Simulation summary

DFT-PBEsol run on ScNb5 (Cmmm) (remark: doubtful) finished: ρ(300 K) = 76.0 μΩ cm
DFT-r2SCAN run on Ti2CN (Pmmn, no. 59) finished: ρ(300 K) = 14.3 μΩ cm
DFT-r2SCAN run on Zr2CN (P4/mmm, no. 123) finished: ρ(300 K) = 14.2 μΩ cm
DFT-PBEsol run on Rh3Zn (P63/mmc, no. 194), keeping the Cu3Zn lattice finished: ρ(300 K) = 21.4 μΩ cm
DFT-PBEsol run on CuAl3 (Pm-3m, no. 221), keeping the TiAl3 lattice finished: ρ(300 K) = 6.3 μΩ cm
DFT-PBEsol run on ZrTa3Al2C2 (P3m1, no. 156) finished: ρ(300 K) = 21.6 μΩ cm
DFT-PBEsol run on PdSnTe (F-43m) (remark: doubtful) finished: ρ(300 K) = 54.0 μΩ cm
DFT-PBEsol run on Ni3Ga2Zn (P-3m1, no. 164) finished: ρ(300 K) = 9.8 μΩ cm
DFT-r2SCAN run on SmZn2 (Imma, no. 74) finished: ρ(300 K) = 57.0 μΩ cm
DFT-r2SCAN run on La3HgO2 (Immm) finished: ρ(300 K) = 54.8 μΩ cm
DFT-PBEsol run on SrRuRhSi2 (I-4m2, no. 119) finished: ρ(300 K) = 19.0 μΩ cm
DFT-PBEsol run on ZrSc (Pbcm), 2 + 2 superlattice finished: ρ(300 K) = 103.7 μΩ cm
DFT-PBEsol run on NbRu3RhAl3 (Amm2, no. 38) finished: ρ(300 K) = 13.2 μΩ cm
DFT-r2SCAN run on aurostibite (gold diantimonide) finished: ρ(300 K) = 20.0 μΩ cm
DFT-r2SCAN run on Ti4C3N (Pm-3m, no. 221) finished: ρ(300 K) = 15.0 μΩ cm
DFT-r2SCAN run on Ti3WMo2B4 (Amm2, no. 38) finished: ρ(300 K) = 16.4 μΩ cm
DFT-r2SCAN run on antifluorite diiridium phosphide finished: ρ(300 K) = 3.9 μΩ cm
DFT-r2SCAN run on TaTiMo2P4 (Pmm2, no. 25) finished: ρ(300 K) = 26.0 μΩ cm
DFT-r2SCAN run on ZrCuGeAs (P4/nmm, no. 129) finished: ρ(300 K) = 18.0 μΩ cm
DFT-r2SCAN run on B2 YMg (Pm-3m, no. 221) finished: ρ(300 K) = 31.0 μΩ cm
DFT-PBEsol run on metallic silver, ε = +1.6% along [111], all other strain components zero finished: ρ(300 K) = 1.7 μΩ cm; vs measured: unstrained Ag (fcc, Fm-3m): resistivity = 1.6 μΩ cm (293 K)
DFT-r2SCAN run on LaIr3Cu2 (P6/mmm, no. 191) finished: ρ(300 K) = 42.7 μΩ cm
DFT-r2SCAN run on Sr2P (I41/amd, no. 141) (remark: doubtful) finished: ρ(300 K) = 326.1 μΩ cm
DFT-r2SCAN run on La3Sn7 (Cmmm) finished: ρ(300 K) = 83.0 μΩ cm
DFT-PBEsol run on LaAu2AgGa2 (P-3m1, no. 164) finished: ρ(300 K) = 38.6 μΩ cm
DFT-PBEsol run on LaSc4Pd5 (P4/mmm) finished: ρ(300 K) = 18.9 μΩ cm
DFT-r2SCAN run on Ho3Rh9Sn3Si2 (P-62m, no. 189) finished: ρ(300 K) = 36.0 μΩ cm
PBEsol + SOC run on CaPb3 (Pm-3m, no. 221) finished: ρ(300 K) = 43.0 μΩ cm
DFT-r2SCAN run on ordered TaIn0.5Al0.5 (I-4m2, no. 119) finished: ρ(300 K) = 31.2 μΩ cm
DFT-r2SCAN run on In3Se2 (R-3m) finished: ρ(300 K) = 43.0 μΩ cm
PBEsol + SOC run on ordered TiSb0.5P0.5 (P63/mmc, no. 194) finished: ρ(300 K) = 31.0 μΩ cm
DFT-PBEsol run on BaCdIn3 (I4mm, no. 107) finished: ρ(300 K) = 21.5 μΩ cm